Simulation summary

| compound | symmetry | method | shear modulus μ [GPa] | elastic modulus [GPa] | Poisson's ratio | mass density [g/cm³] | hydrostatic bulk modulus [GPa] | universal anisotropy index (5G_V/GR + KV/KR − 6) |
|---|---|---|---|---|---|---|---|---|
| Ta3FeRu2 | Cmmm | r2SCAN | 87.2 | 234 | 0.34 | 14.4 | 250 | 0.04 |